Simulation summary

r2SCAN gives hexagonal Y3CoAlS7 (space group P6_3) a nearest neighbours (Al–S) of 2.23 Å, a nearest neighbours (Co–S) of 2.44 Å and a nearest neighbours (Y–S) of 2.75 Å. r2SCAN+rVV10 predicts that monoclinic PbBr3 (space group C2/m) has an energy above hull of 47 meV/atom, a cohesive energy of 2.63 eV/atom, a density of 5.28 g/cm³ and a formation energy with spin-orbit coupling of -0.676 eV/atom. HSE06 gives monoclinic C7H6N4NiS2 (space group P2_1/c) a calculated band gap of 3.20 eV. r2SCAN gives monoclinic Sc4GaPSe2 (space group P2/m) an absorption of a small sphere in water (400 to 700 nm) of 18 μm²/μm³ and an absorption of a small sphere in water (700 to 1350 nm) of 8.4 μm²/μm³.